Calculated properties

olivine LiNiPO4 was studied in PBE+D3 (remark: D3 may have made this false), where its unit-cell volume (28 atoms) equals 274.4 Å³.

Ti2V2SiGe in I4mm was studied in GAM, where its unit-cell volume equals 171.4 Å³, its number of formula units Z equals 2 and its volume per atom equals 14.29 Å³.

Within r²SCAN, Hg5S4Se in R3m is found to have a unit-cell volume (hexagonal axes, 30 atoms) of 801.6 Å³.

Within MACE-MPA-0 (machine-learned potential), Lu1 Nb1 O8 Sc1 Ta1 in P2 is found to have a unit-cell volume of 148.5 Å³ and a number of formula units Z of 1.

Within r2SCAN+rVV10, Ba3NpS6 in R-3c is found to have a unit-cell volume (hexagonal axes, Z = 6) of 1818 Å³ and a volume per atom of 30.30 Å³.

Within PET-OMat-S (machine-learned potential), Lu1 Ni1 Zn4 in F-43m is found to have a unit-cell volume of 374.1 Å³, a number of formula units Z of 4 and a volume per atom of 15.59 Å³.

Al5 Mo3 in Cmmm was studied in MS2, where its unit-cell volume (16 atoms) equals 239.8 Å³.

half-Heusler ScNiSb was studied in r²SCAN, where its unit-cell volume equals 225.2 Å³ and its number of atoms in the cell equals 12.

Within r²SCAN, Eu1 Ge3 Pd1 in I4mm is found to have a unit-cell volume (10 atoms) of 201.0 Å³.

Al3 Co2 in P-3m1 was studied in r²SCAN, where its unit-cell volume equals 66.90 Å³ and its number of atoms in the cell equals 5.

Within PET-MAD-S 1.6 (machine-learned potential), Nb1 Si1 Ti1 in P-62m is found to have a unit-cell volume (9 atoms) of 142.9 Å³ and a volume per atom of 15.88 Å³.

Within rVV10, ThAu2 in P6/mmm is found to have a unit-cell volume (3 atoms) of 70.76 Å³.

Ca1 I5 K2 Na1 in Cmc21 was studied in r2SCAN+rVV10, where its unit-cell volume (36 atoms) equals 1448 Å³.

Ga4 V2 Zn1 in P4/mbm was studied in r2SCAN+rVV10, where its unit-cell volume (14 atoms) equals 207.6 Å³ and its volume per atom equals 14.83 Å³.

Within r²SCAN, C4 Mo3 N2 Ta3 in P2 is found to have a unit-cell volume (12 atoms) of 128.3 Å³.

Au3 Ta1 in P63/mmc was studied in r²SCAN, where its unit-cell volume equals 139.8 Å³ and its number of atoms in the cell equals 8.